DFT results

Crystal  Space group  System  Functional  Remark  Result
ZrC(100) contact to 1L-BiOBr  -  -  r²SCAN+rVV10 with HSE06 band edges  this method failed a lab check: a barrier's change between two contacts, against spectra  φBp 3.564 eV
LiO₆OsW  P4₂nm, No. 102  -  r2SCAN  -  electric field gradient Vzz at Li 0.098 ×10²¹ V/m²; EFG asymmetry (Li) 0.63; Li quadrupolar coupling constant CQ (absolute value) 0.095 MHz; highest NQR transition frequency for Li 0.051 MHz; electric field gradient Vzz at W -3.46 ×10²¹ V/m²
In₆S₇  P2₁/m, No. 11  Se_{S} center, Wyckoff 2e, fractional coordinates (0.24, 0.25, 0.23), defect formation energy minimized over allowed chemical potentials  r²SCAN with HSE06 band edges  further charges may be stable  formation energy (charge 0, Fermi level at VBM) 0.05 eV
Bi₂MgSr  I4/mmm, No. 139  -  r2SCAN  -  crystal density 6.84 g cm⁻³; formation energy ΔEcp relative to the most competing phases 18 meV per atom; cohesive energy 2.74 eV/atom; DOS at EF 0.21 per eV per atom